Computed values

Within r2SCAN, Ba1 Ga1 Si1 [No. 194] is found to have a g(E_F) of 0.40 per eV per atom.
Cu1 Hf1 Zr1 [No. 123] was studied in r2SCAN, where its g(E_F) equals 0.47 per eV per atom.